AgK2Sb3O9 [Pn-3, no. 201], silver-site vacancy
functional: r2SCAN with HSE06 band edges
remark: further charges may be stable
ZPL (e⁻ capture at q = 0): 1.70 eV
relaxation energy for electron capture in charge state 0: 0.94 eV
avg. phonon energy (e⁻ capture at q = 0): 53 meV
lower bound on the Huang–Rhys factor S for electron capture in charge state 0: 17.8
classical barrier for nonradiative electron capture in the 0 charge state: 0.15 eV
luminescence band maximum for radiative capture of an electron by the defect with charge 0: 0.76 eV

TiFe2Li2O5 [P1, no. 1]
functional: r2SCAN+U
effective mass of holes in the [1−10] direction: 18 m_0

Al2Ni7La3 [R-3m, no. 166]
functional: DFT (r2SCAN)
electric field gradient (EFG) Vzz at aluminum nuclei: -2.39 ×10²¹ V/m²
Al quadrupolar asymmetry parameter ηQ: 0.00
magnitude of the Al quadrupole coupling constant: 8.47 MHz
position of the highest-frequency peak in the aluminum NQR spectrum: 2.54 MHz

ZnCd5SeS3Te2 [Cm, no. 8], (010) biaxial strain, ε = -2%
functional: PET-OMAD-S (machine-learned potential)
atomic volume: 26.8 Å3/atom